With r2SCAN, we obtain for CaPtCd [Pnma] a bulk modulus B0 of 77 GPa.

With r2SCAN with HSE06's shift, we obtain for amorphous Ge31As28Se41 (remark: a learned potential made the glass) a refractive index n at λ = 1550 nm of 3.160.

Calculations on a neutral vacant Se site (VSe) (site 3 of 3) in a sheet of Hf3TiS5Se3 (36-atom cell) with r2SCAN yield a maximum spin magnetic moment on a single atom of 0.645 Bohr magnetons.

With r2SCAN, we obtain for Ga3NPAs [Imm2, no. 44] (on the lattice of Al3NPAs) a calculated minimum direct band gap of 0.296 eV.

With r2SCAN+rVV10, we obtain for a neutral vacant Sb site (VSb) in Sc4Sb3Te [Cmmm, no. 65] (site 4e at 0.25 0.25 0, Sb-rich) a formation energy of 3.61 eV.

With r2SCAN, we obtain for Al2BP3 [P3m1, no. 156] (at 4.5 GPa) a lattice parameter a of 3.596 angstrom, a c of 9.034 angstrom, a ρ_calc of 2.588 g/cm3, an avg. NN distance rNN of 2.146 angstrom, a shortest P–neighbor distance in the first coordination shell of 1.955 angstrom and a longest P–X distance (X = first-shell neighbor) of 2.335 angstrom.

With PBEsol, we obtain for the V4GaS8 (001) surface [F-43m, no. 216] (4.8 Å film) a surface electron affinity χ of 5.21 eV.

Calculations on Mg2TiPt3 [P4/mmm, no. 123] with r2SCAN yield a Weiss constant θ of 317 K.